First-principles data

Fm-3m Xe(100) on I-42d CuPN2(101) / r2SCAN+rVV10 with HSE06 band edges / valence offset (film less substrate) -2.66 eV / conduction offset (film less substrate) 1.02 eV
BaZnOS(011)/hexagonal CdSe(11-20) heterostructure / r2SCAN+rVV10 with HSE06 band edges / valence offset (film less substrate) -0.04 eV / conduction offset (film less substrate) 1.88 eV